DFT results

When Li5PS (P4/mmm) (+0.8% uniaxial strain along [001]) is calculated with DFT (PBEsol), the strain energy Es is 0.166 meV atom⁻¹ and the σ (uniaxial, tension positive) is 0.479 GPa.

When Ru2CaGeC (001) (Cmcm) (terminated by half a plane of CaGe, with Ru beneath) is calculated with DFT (r2SCAN), the E_vac − EF is 2.96 eV.

When Bi2Mg2Ca (P-3m1) is calculated with r2SCAN+rVV10, the √⟨u²⟩ per Cartesian component for Ca at 298 K is 0.119 Å, the √⟨u²⟩ per Cartesian component for Mg at 298 K is 0.117 Å and the √⟨u²⟩ per Cartesian component for Bi at 298 K is 0.102 Å.

When MnNi6Ge (P4/mmm) is calculated with DFT (r2SCAN), the elastic constant C11 is 348 GPa, the elastic constant C12 is 82.8 GPa, the elastic constant C13 is 158 GPa, the elastic constant C33 is 279 GPa, the elastic constant C44 is 128 GPa and the elastic constant C66 is 49.9 GPa.

When double perovskite WFeLaNaO6 is calculated with r2SCAN+U, the effective mass of electrons along the crystallographic c axis is 9.8 m0, the electron m* (∥ b) is 13 m0 and the electron effective mass along the a axis is 18 m0.

When the GaP (110) [F-43m]/Mg2V2O7 (001) [P-1] heterointerface is calculated with r2SCAN+rVV10 with HSE06 band edges, the valence band offset Ev(GaP) − Ev(Mg2V2O7) is 3.48 eV and the conduction band offset Ec(GaP) − Ec(Mg2V2O7) is 1.47 eV.

When Pt2Si (112) [I4/mmm]/SnO2 (100) [P4_2/mnm] is calculated with r2SCAN+rVV10, the minimum distance across the interface d_min is 1.70 Å and the potential step due to the interface dipole is -1.13 eV.

We ran r2SCAN+U on Li7Co5O12 (P-1) and found that its formation energy is -1.69 eV per atom.

When Np3LiCs2O12 (R-3m) is calculated with DFT (r2SCAN), the average volume per atom is 17.4 A^3/atom.

We ran r2SCAN+rVV10 on MgPSe2S (C2/m) (at 600 K) and found that its lattice heat conductivity is 2.6 W/m·K, its monoisotopic lattice thermal conductivity is 2.6 W/m·K, its lattice thermal conductivity κL for 100 nm grains is 1.9 W/m·K, its thermal diffusivity of the lattice is 1.5 mm²/s, its isochoric heat capacity per unit volume is 1.74 MJ/(m³ K) and its heat-capacity-weighted anharmonic linewidth (% of frequency) is 3.9.

When Ta3Sn (P4/mmm) is calculated with DFT (r2SCAN), the unscreened plasma frequency is 4.04 eV, the RMS Fermi velocity is 3.53 ×10⁵ m/s, the ρ0λ product is 11.9 ×10⁻¹⁶ Ω m², the ħω_p,min is 3.73 eV, the Drude plasma energy (maximum over directions) is 4.60 eV and the figure of merit ρλ along the optimal transport axis is 9.59 ×10⁻¹⁶ Ω m².

We ran r2SCAN+U on VCuAgO4 (Pnma) and found that its formation energy is -1.47 eV per atom.

We ran r2SCAN+rVV10 on BiKCs2Cl6 (P2_1/c) and found that its Bi 6p electron count per atom (filled states) is 1.8, its Cl 3p electron count per atom (filled states) is 5.6 and its centre of gravity of the occupied Cl 3p states with respect to the top of the valence band is -1.35 eV.

We ran hybrid DFT (HSE06) on In3GaP3As (Cm) and found that its minimum first-shell coordination distance d_min of In is 2.531 Å and its longest center-to-vertex distance in the In coordination polyhedron is 2.619 Å.

When Na3AmI6 (C2) is calculated with r2SCAN+rVV10 shifted to the HSE06 gap, the computed absorption onset relative to the band gap is 0.09 eV, the threshold energy for direct absorption of 10 per micrometer is 5.20 eV, the 589 nm absorption coefficient due to k-conserving transitions is 0.90 per μm and the ideal PCE at 0.5 μm absorber thickness (direct transitions only) is 20.5 %.

We ran DFT (r2SCAN) on Sn2Sc6C (Fm-3m) and found that its G is 37.3 GPa, its elastic modulus (E) is 97.2 GPa, its lateral contraction ratio ν is 0.30, its density ρ is 4.64 g cm⁻³, its K is 82.1 GPa and its elastic anisotropy index Aᵁ is 2.0.